DFT results

SrNiGe (Pnma, orthorhombic)
functional: PBE
unit cell volume: 274.2 Å³
number of formula units Z: 4